Calculated properties

Crystal & Space group & System & Theory & Volume in LDA [Å³ per atom] & Formation energy in LDA [eV per atom] \\
\hline
MgPd2Sb & Fm-3m & compare: mixture & LDA & 16.32 & -0.617 \\